crystal & symmetry & functional & result \\
\hline
LaZnIn4 & P21/m & r2SCAN & ρλ along the worst axis 17.7 ×10⁻¹⁶ Ω m² \\
Sc6C2O & Pnnm, orthorhombic & r2SCAN & ρλ along the worst axis 74.9 ×10⁻¹⁶ Ω m²; transport spin polarisation 74 % \\
BaIn2Sn6 & Immm, orthorhombic & r2SCAN & ρλ along the worst axis 36.7 ×10⁻¹⁶ Ω m² \\
La2MgIr5B2 & P4/mbm & r2SCAN & ρλ along the worst axis 24.4 ×10⁻¹⁶ Ω m² \\
MgTiIr2 & P4/mmm, tetragonal & r2SCAN & ρλ along the worst axis 245 ×10⁻¹⁶ Ω m² \\
Sc2Fe2Ga2C & C2/m & r2SCAN & ρλ along the worst axis 58.0 ×10⁻¹⁶ Ω m² \\
CaPd8Al4 & I4/mmm & r2SCAN & ρλ along the worst axis 18.0 ×10⁻¹⁶ Ω m² \\
Sc4Rh2Pt & R-3m, rhombohedral & r2SCAN & ρλ along the worst axis 15.1 ×10⁻¹⁶ Ω m² \\
La2CoAgGa & P2_1/m, monoclinic & r2SCAN & ρλ along the worst axis 35.8 ×10⁻¹⁶ Ω m²; transport spin polarisation 11 % \\
Pd6Cu5Ge & Cmmm, orthorhombic & r2SCAN & ρλ along the worst axis 20.6 ×10⁻¹⁶ Ω m² \\
Y3AgZn3 & C2/m, monoclinic & r2SCAN & ρλ along the worst axis 39.8 ×10⁻¹⁶ Ω m²; transport spin polarisation 9 % \\
YRh3 & R-3m & r2SCAN & ρλ along the worst axis 13.4 ×10⁻¹⁶ Ω m² \\